Simulation summary

Formula; Space group; Theory; Result
Zn2P2S6; C2/c, monoclinic; r²SCAN+rVV10; "unit cell volume 3547 Å³; number of atoms in the cell 160; volume per atom 22.17 Å³"
Li4EuN2; I41/amd, tetragonal; r2SCAN; unit cell volume (Z = 4) 370.7 Å³